Calculated properties

Au$_{4}$ZrSc$_{5}$ (P4/mmm, no. 123) by GGA-PBEsol -> cell volume (10 atoms) 196.3 Å³
Zn$_{4}$Au$_{4}$InMgBa$_{2}$ (C2/m, no. 12) by GGA-PBEsol -> cell volume (24 atoms) 531.3 Å³
Pt4CoNiCu8 (P2/m) by MACE-MPA-0 (machine-learned potential) -> cell volume 184.5 Å³, number of formula units Z 1
CuSr$_{2}$Sb (Fm$\bar{3}$m, no. 225) by r2SCANh -> cell volume 483.2 Å³, number of atoms in the cell 16
Sc4PSeS2 (P2/m) by GGA-PBEsol -> cell volume 144.3 Å³, number of atoms in the cell 8
HfV3C2N2 (Pmmm) by r2SCAN+SOC -> cell volume 78.04 Å³, number of atoms in the cell 8, volume per atom 9.755 Å³
Mn$_{8}$Co (I4/mmm, no. 139) by HSE (remark: not the ground state; doubtful) -> cell volume (Z = 2) 184.1 Å³, volume per atom 10.23 Å³
Sr$_{2}$BaPBi (P4/mmm, no. 123) by PET-MAD-S 1.6 (machine-learned potential) -> cell volume (Z = 1) 203.2 Å³